G0W0 with the Bethe-Salpeter equation (from r²SCAN) gives CdI2-type silicon disulfide (remark: estimated for the indirect exciton, with the direct one at 3.11 eV) a computed G0W0+BSE optical gap of 2.47 eV. G0W0 with the Bethe-Salpeter equation (from r²SCAN) gives K₂SnO₃ (potassium stannate) [Pnma] a computed G0W0+BSE optical gap of 4.13 eV, a lowest direct excitonic transition energy from G₀W₀ and the Bethe–Salpeter equation of 4.13 eV and a computed exciton binding energy included in the optical gap of 0.79 eV. G0W0 with the Bethe-Salpeter equation (from r²SCAN) predicts that YIn(AsO4)2 [I-4m2] has a computed G0W0+BSE optical gap of 4.92 eV, a lowest direct excitonic transition energy from G₀W₀ and the Bethe–Salpeter equation of 4.94 eV and a computed exciton binding energy included in the optical gap of 0.40 eV.